First-principles data

PET-OMat-S (machine-learned potential) gives rhombohedral AuCrTe2 in R-3m a unit cell volume (hexagonal axes, 12 atoms) of 344.3 Å³.
DFT (PBE) predicts that Al6N5Sb in Cm has a unit cell volume (Z = 2) of 313.4 Å³ and a volume per atom of 13.06 Å³.
DFT (r2SCAN) predicts that hexagonal Ag3In in P63/mmc has a unit cell volume of 146.7 Å³ and a number of atoms in the cell of 8.
DFT (r2SCAN) predicts that orthorhombic silver hydrosulfide in Aem2 has a unit cell volume of 230.2 Å³, a number of formula units Z of 4 and a volume per atom of 19.18 Å³.
RPBE predicts that B2PN in P-4m2 has a unit cell volume of 35.67 Å³ and a number of atoms in the cell of 4.
DFT (r2SCAN) gives LuGe in Cmcm a unit cell volume of 167.7 Å³, a number of atoms in the cell of 8 and a volume per atom of 20.96 Å³.
DFT (r2SCAN) gives MnRe3Al2 in Amm2 a unit cell volume (12 atoms) of 162.9 Å³.
r2SCAN+rVV10 predicts that orthorhombic Y2Pt2Au in Immm has a unit cell volume of 209.7 Å³ and a number of atoms in the cell of 10.
DFT (PBE) gives Hf2Ti2CN3 in Cm a unit cell volume (Z = 2) of 174.1 Å³.
AM05 predicts that trigonal BaZnSe2 in P3m1 has a unit cell volume (Z = 1) of 133.5 Å³ and a volume per atom of 33.38 Å³.
DFT (r2SCAN) predicts that hexagonal Hf6FeTe2 in P-62m has a unit cell volume of 183.4 Å³ and a number of formula units Z of 1.
r2SCAN+rVV10 gives monoclinic Mg11HgAs8 in C2 a unit cell volume of 1890 Å³ and a number of formula units Z of 4.
DFT (LDA) gives hexagonal ScAgGa in P-6m2 a unit cell volume (Z = 1) of 51.82 Å³.
DFT (r2SCAN) gives trigonal Li6Co3O7 in P-31m a unit cell volume of 149.0 Å³ and a number of formula units Z of 1.
r2SCAN+rVV10 predicts that orthorhombic RhCuGa2 in Cmme has a unit cell volume (Z = 4) of 212.5 Å³ and a volume per atom of 13.28 Å³.
AM05 predicts that hexagonal cesium manganese tribromide in P63/mmc has a unit cell volume of 333.5 Å³ and a number of formula units Z of 2.
DFT (PBEsol) gives Cu2CoO3 in Pmmn (remark: doubtful) a unit cell volume of 121.3 Å³ and a number of atoms in the cell of 12.
DFT (r2SCAN) gives orthorhombic ordered GaAs0.8Sb0.2 in Imm2 a unit cell volume of 477.8 Å³, a number of atoms in the cell of 20 and a volume per atom of 23.89 Å³.
SevenNet-0 (machine-learned potential) predicts that monoclinic La2ZnGa2 in C2/m has a unit cell volume of 510.2 Å³ and a number of atoms in the cell of 20.
DFT (PBEsol) gives GeSiC2 in P3m1 a unit cell volume (4 atoms) of 44.41 Å³.
DFT (r2SCAN) predicts that orthorhombic La4Au3Ga in Pmm2 has a unit cell volume (8 atoms) of 223.0 Å³.
DFT (r2SCAN) predicts that tetragonal Pr2ErSi2 in P4/mbm has a unit cell volume (10 atoms) of 257.7 Å³.
DFT (LDA) gives tetragonal Ga5P4As in I-4m2 a unit cell volume of 403.7 Å³ and a number of formula units Z of 2.
hybrid DFT (HSE06) predicts that triclinic Al5Ge3 in P1 (remark: doubtful: it relaxed to a cell whose proportions differ from the given one's by over 8%) has a unit cell volume of 166.3 Å³, a number of formula units Z of 1 and a volume per atom of 20.79 Å³.
PBEsol+SOC predicts that Nb2Pb in I4/mmm has a unit cell volume (Z = 2) of 116.1 Å³.
PET-OMat-S (machine-learned potential) predicts that Cd3Be2Se4Te in R3m has a unit cell volume (hexagonal axes) of 775.2 Å³, a number of atoms in the cell of 30 and a volume per atom of 25.84 Å³.
rVV10 predicts that monoclinic HfSn2Se6 in C2/m has a unit cell volume of 482.5 Å³ and a number of formula units Z of 2.
DFT (r2SCAN) gives trigonal PbGe7 in P3m1 a unit cell volume of 199.4 Å³ and a number of atoms in the cell of 8.
PET-OMat-S+D3(BJ) (machine-learned potential) gives Be2SSe in P-4m2 a unit cell volume of 61.13 Å³ and a number of formula units Z of 1.
DFT (PBE) predicts that tetragonal ordered Ga0.5Al0.5P in P-4m2 has a unit cell volume of 83.46 Å³, a number of atoms in the cell of 4 and a volume per atom of 20.87 Å³.
revTPSS gives 1T-platinum(IV) sulfide (remark: it relaxed far from the starting structure) a unit cell volume of 75.72 Å³ and a number of formula units Z of 1.
r2SCAN+rVV10 predicts that rhombohedral K6H4O in R-3c has a unit cell volume (hexagonal axes) of 1529 Å³ and a number of atoms in the cell of 66.